{"formula": "BN", "sg": "Fmm2", "xc": "r2SCAN meta-GGA", "remark": "signs depend on the cell's orientation", "second-harmonic coefficient (d33) [pm/V]": 14.6, "second-harmonic coefficient (d31) [pm/V]": -14.3, "second-harmonic coefficient (d32) [pm/V]": -1.74}